## ZnPt3O6 [Cmmm]
r2SCAN meta-GGA results
unit cell volume: 224.2 Å³
number of formula units Z: 2

## GaCu2ScO4 [C2/m]
MACE-MPA-0 (machine-learned potential) results
unit cell volume: 196.8 Å³
number of atoms in the cell: 16